Computed values

When S_Al in Ag2Al2Te3S (space group C2) is calculated with r2SCAN+rVV10 with HSE06 band edges (remark: further charges may be stable), the unpaired electrons (charge 0) is 1, the unpaired electrons (charge -1) is 0.00, the unpaired electrons (charge -2) is 1 and the unpaired electrons (charge -3) is 0.00.